First-principles data

[DFT (r2SCAN)] CoSn2 (C2/m): nearest neighbours (Co–Sn) = 2.50 Å